First-principles data

| Formula | Space group | Case | Method | Result | experiment |
|---|---|---|---|---|---|
| VTiO₄ | No. 109 | - | r²SCAN+U | theoretical density 4.45 g/cm3; energy relative to competing phases 17 meV per atom | - |
| MnNiO₂ | No. 166 | - | r²SCAN+U | theoretical density 6.06 g/cm3; energy relative to competing phases 11 meV per atom | - |
| CoMnGeSi | No. 4 | - | r2SCAN meta-GGA | theoretical density 7.39 g/cm3; crystal binding energy relative to isolated atoms 4.28 eV/atom; D(E_F) 0.41 per eV per atom | - |
| In₃Cu₃Se₄Br₄ | No. 81 | - | r²SCAN+rVV10 | theoretical density 5.21 g/cm3; energy relative to competing phases 35 meV per atom; crystal binding energy relative to isolated atoms 3.27 eV/atom | - |
| Ru₃UB | No. 221 | - | r2SCAN meta-GGA | theoretical density 12.70 g/cm3; energy relative to competing phases 57 meV per atom; crystal binding energy relative to isolated atoms 6.54 eV/atom; D(E_F) 0.85 per eV per atom | - |
| Al2RuSe4 | Imma | no spin | r2SCAN meta-GGA | theoretical density 5.41 g/cm3; crystal binding energy relative to isolated atoms 4.11 eV/atom | - |
| TiAgTlTe₃ | No. 11 | - | r2SCAN meta-GGA | theoretical density 7.12 g/cm3; energy relative to competing phases 5 meV per atom; crystal binding energy relative to isolated atoms 3.28 eV/atom | - |
| CsTlF3 | R-3 | - | r²SCAN+rVV10 | theoretical density 6.17 g/cm3; energy relative to competing phases 1 meV per atom; crystal binding energy relative to isolated atoms 3.64 eV/atom | - |
| CaPt2O4 | P42/mmc | - | DFT (PBEsol) | theoretical density 9.04 g/cm3; D(E_F) 0.78 per eV per atom | - |
| SnHg₂S₄ | No. 82 | - | r²SCAN+rVV10 | theoretical density 6.14 g/cm3; energy relative to competing phases 52 meV per atom; crystal binding energy relative to isolated atoms 2.77 eV/atom | - |
| CrF4 | C2 | - | r²SCAN+U | theoretical density 2.13 g/cm3; energy relative to competing phases 94 meV per atom | CrF4 (amorphous): density 2.89 g/cm³ |
| AgTlO₂ | No. 194 | - | r2SCAN meta-GGA | theoretical density 8.75 g/cm3; D(E_F) 0.14 per eV per atom | - |
| Tl2GeAs2 | Ibam | - | r²SCAN+rVV10 | theoretical density 7.65 g/cm3; energy relative to competing phases 77 meV per atom; crystal binding energy relative to isolated atoms 2.94 eV/atom; D(E_F) 0.22 per eV per atom | - |
| NbTaSe₂Cl₂ | No. 156 | - | optB86b-vdW | theoretical density 6.74 g/cm3 | - |
| Hg₆Si₂O₇ | No. 12 | - | DFT (PBE) | theoretical density 8.31 g/cm3; energy relative to competing phases -19 meV per atom; crystal binding energy relative to isolated atoms 3.39 eV/atom | density 9.11 g/cm³ (edgarbaileyite, calculated from cell data, X-ray cell) |
| GaInS₃ | No. 36 | - | DFT (PBE) | theoretical density 4.09 g/cm3; crystal binding energy relative to isolated atoms 3.27 eV/atom | - |
| BiYXe₂F₆ | No. 225 | - | r2SCAN meta-GGA | theoretical density 5.83 g/cm3; energy relative to competing phases 218 meV per atom; crystal binding energy relative to isolated atoms 3.80 eV/atom | - |
| VPbO₄ | No. 147 | - | r2SCAN meta-GGA | theoretical density 5.55 g/cm3; crystal binding energy relative to isolated atoms 5.06 eV/atom | - |
| OsMoWTi | No. 216 | - | r2SCAN meta-GGA | theoretical density 14.17 g/cm3; crystal binding energy relative to isolated atoms 6.94 eV/atom; D(E_F) 0.267 per eV per atom | - |
| Rh₂WTaSi₂ | No. 11 | - | r2SCAN meta-GGA | theoretical density 12.25 g/cm3; energy relative to competing phases 64 meV per atom; crystal binding energy relative to isolated atoms 6.69 eV/atom; D(E_F) 0.45 per eV per atom | - |
| TiBaO₃ | No. 36 | - | r²SCAN+rVV10 | theoretical density 5.89 g/cm3; energy relative to competing phases 10 meV per atom; crystal binding energy relative to isolated atoms 6.62 eV/atom | TiBaO3 (P4mm): density 6.017 g/cm³ |
| PbPdSc₂ | No. 225 | - | DFT (PBE) | theoretical density 7.90 g/cm3; energy relative to competing phases 80 meV per atom; crystal binding energy relative to isolated atoms 4.30 eV/atom; D(E_F) 0.89 per eV per atom | - |
| LiNa₂PO₄ | No. 31 | - | r2SCAN meta-GGA | theoretical density 2.53 g/cm3; energy relative to competing phases 42 meV per atom; crystal binding energy relative to isolated atoms 4.72 eV/atom | - |
| Ti3W2Si3 | P63/mcm | - | DFT (PBE) | theoretical density 8.08 g/cm3; energy relative to competing phases 30 meV per atom; crystal binding energy relative to isolated atoms 6.36 eV/atom; D(E_F) 0.54 per eV per atom | - |
| NbOF₃ | No. 79 | - | r2SCAN meta-GGA | theoretical density 3.92 g/cm3; energy relative to competing phases 27 meV per atom; crystal binding energy relative to isolated atoms 5.61 eV/atom | - |
| GdPt | Fm-3m | - | DFT (PBE) | theoretical density 11.88 g/cm3; energy relative to competing phases 130 meV per atom; crystal binding energy relative to isolated atoms 5.70 eV/atom; D(E_F) 0.61 per eV per atom | - |
| γ′-Ni3Al | Pm-3m | - | DFT (PBEsol) | theoretical density 7.74 g/cm3; D(E_F) 0.86 per eV per atom | density 7.5 g/cm³ |
| PdLi₂F | No. 166 | - | r2SCAN meta-GGA | theoretical density 5.26 g/cm3; energy relative to competing phases 56 meV per atom; D(E_F) 0.12 per eV per atom | - |
| RhSc₃O₆ | No. 12 | - | r²SCAN+rVV10 | theoretical density 4.75 g/cm3; crystal binding energy relative to isolated atoms 6.54 eV/atom | - |
| MgSeO₃ | No. 62 | - | r2SCAN meta-GGA | theoretical density 4.42 g/cm3; crystal binding energy relative to isolated atoms 4.31 eV/atom | - |
| PdAgKF₆ | No. 82 | - | r2SCAN meta-GGA | theoretical density 4.59 g/cm3; energy relative to competing phases 35 meV per atom; crystal binding energy relative to isolated atoms 3.31 eV/atom | - |
| Hg₃K₂Se₄ | No. 72 | - | r²SCAN+rVV10 | theoretical density 6.34 g/cm3; energy relative to competing phases 10 meV per atom; crystal binding energy relative to isolated atoms 2.34 eV/atom | Hg3K2Se4 (orthorhombic, Pbcn): density 6.42 g/cm³ (153 K, X-ray density, X-ray diffraction) |